* ilmenite-type ZnSiO3 (R-3), under 10 GPa: HISS theoretical direct band gap 7.944 eV